DFT results

crystal  space group  system  lab value  theory  remark  result
NiAg$_2$CuSn$_4$  C2/m  -  -  DFT-PBEsol  -  V/N 19.8 Å^3/atom
NiV$_2$O$_4$(SeO$_3$)$_2$  P-1  -  -  r2SCAN+U  -  antiferromagnetic-to-paramagnetic transition temperature 5.5 K; mean-field critical temperature 7.7 K; θ$_{CW}$ -3.8 K; magnon band width 2.5 meV; largest spin-wave velocity 1.3 km/s; velocity of the slowest spin waves 0.50 km/s
CaBiO2Cl  Cmcm  (010) surface  -  r2SCAN+rVV10  -  γ$_{surf}$ 0.48 J/m2
Ba$_2$ZnAl$_7$  P-4m2  -  -  DFT-HSE06  -  theoretical E$_{gap}$ 0.00 eV
Y$_2$Ge  P-62m  -  -  DFT-r2SCAN  -  elastic shear modulus 43.7 GPa; tensile modulus 108 GPa; lateral contraction ratio ν 0.24; density 5.36 g/cm³; bulk modulus of elasticity 68.4 GPa; A^U 0.16
HgIn$_4$I$_2$Br$_2$  C2/m  -  -  r2SCAN+rVV10  -  conduction-band density-of-states effective mass 1.4 m₀; effective density of states in the conduction band at 300 K 4.1e+19 per cm³; energy offset of the second conduction band from the first 0.55 eV; hole effective mass m$_h$* 0.23 m₀; hole DOS effective mass 0.57 m₀; valence band effective density of states N$_v$ at 300 K 1.1e+19 per cm³
ZnCo(TeO$_3$)Br$_2$  Pccn  -  -  DFT-HSE06  -  theoretical monolayer bandgap E$_g$ 4.30 eV
Sn$_3$In$_6$Te$_{11}$Se  Cm  -  -  DFT (LDA)  doubtful: it includes the strain energy of another functional's geometry  ΔE$_f$ -0.28 eV atom⁻¹
largely disordered Au$_3$Ba/a-ZrO$_2$ gate stack, with 7 interfacial O atoms per nm²  -  -  -  r2SCAN with HSE06 band edges  a learned potential made the glass; doubtful  p-SBH 2.407 eV
Ga5Al3Se4S4  P3m1  Sb substituting for S (site 1 of 4), 1 in 12  -  PET-OMat-S+D3(BJ) (machine-learned potential)  -  ΔE$_{sub}$ 2.87 eV
Na2PtO3  Fddd  electrons  -  HSE06 + spin-orbit coupling  -  Seebeck coefficient S at T = 300 K and doping concentration 1e+18 cm⁻³ -619 μV/K; Seebeck coefficient S at T = 300 K and doping concentration 1e+19 cm⁻³ -422 μV/K; Seebeck coefficient S at T = 300 K and doping concentration 1e+20 cm⁻³ -232 μV/K; Seebeck coefficient S at T = 300 K and doping concentration 1e+21 cm⁻³ -88 μV/K
RbCuPtCl$_6$  P312  -  -  r2SCAN+rVV10  -  V/N 27.7 Å^3/atom
SrB4S7  Pmn21  -  -  DFT-r2SCAN  -  average Bader volume per Sr atom 18.9 Å3; average Bader volume per B atom 3.7 Å3; average Bader volume per S atom 22.9 Å3
scheelite-type LiBiMo$_2$O$_8$  I-4  -  -  DFT-r2SCAN  -  conduction-band effective mass 1.60 m₀
MgSn2  R-3m  -  -  DFT-r2SCAN  -  magnesium electric field gradient (V$_{zz}$) -0.67 ×10²¹ V/m²; Mg quadrupolar asymmetry parameter η$_Q$ 0.00; magnitude of e²qQ/h at the Mg site 3.21 MHz; highest pure quadrupole resonance frequency of magnesium 0.964 MHz; tin electric field gradient (V$_{zz}$) -2.42 ×10²¹ V/m²; Sn quadrupolar asymmetry parameter η$_Q$ 0.00
Ni$_2$CoCuSn$_4$  P-3m1  -  -  AM05  -  theoretical E$_{gap}$ 0.00 eV
kieserite-type CoSeO4·H2O  -  -  -  r2SCAN+U  -  F$_{vib}$(50 K) 128 meV/atom; F$_{vib}$(100 K) 126 meV/atom; F$_{vib}$(200 K) 118 meV/atom; F$_{vib}$(298 K) 104 meV/atom; F$_{vib}$(600 K) 32 meV/atom; F$_{vib}$(1000 K) -112 meV/atom
YSc$_3$O$_6$  R3  -  -  DFT-PBEsol  -  bulk modulus K 171 GPa
wurtzite MgSe  -  -0.75% isotropic strain within the (11-20) plane  unstrained MgSe (zincblende, F-43m): band gap = 4.0 eV  DFT-HSE06  -  theoretical smallest direct gap 3.649 eV
CaPa$_2$F$_{11}$  Ibam  -  -  DFT-r2SCAN  -  ΔE$_f$ -4.12 eV atom⁻¹
Bi$_3$AsTe$_3$  P2$_1$/m  (001) surface, BiAsTe termination above Bi, from the bulk band edges  -  DFT-HSE06  -  surface ionisation energy 4.89 eV
Al(110) [Fm-3m]/Na(110) [Im-3m] junction, coincidence cell 3  -  -  -  r2SCAN+rVV10  -  W$_{sep}$ 0.937 J/m2; shortest nearest-neighbor distance across the interface 2.98 Å; contact potential difference Φ(Al) − Φ(Na) 1.21 eV
NiPt2  P21/c  -  -  DFT-r2SCAN  -  N_3d(E$_F$) of Ni in states/(eV·Ni atom) 0.97; N_5d(E$_F$) of Pt in states/(eV·Pt atom) 0.67
CuMg$_3$O$_4$  I4/mmm  temperature: 300  -  Boltzmann equation in PET-MAD, on a structure that the potential relaxed and DFT didn't  -  coherence fraction κ$_C$/κ$_L$ at 300 K (MLIP, BTE) 4.00 %; 4ph share of the total scattering rate of heat-carrying phonons at 300 K (phonon BTE with an ML potential) 7.0 %; Λ$_{50}$ at 300 K (phonon BTE, MLIP) 135.0 nm; aa component of the lattice thermal conductivity tensor at 300 K (phonon Boltzmann equation, ML interatomic potential) 20.09 W m-1 K-1; phononic thermal conductivity κ$_{ph}$ parallel to the crystallographic b axis at 300 K from the BTE with a machine learning potential (MLP) 20.09 W m-1 K-1; κ$_L$,c(300 K) from MLIP + phonon BTE 15.83 W m-1 K-1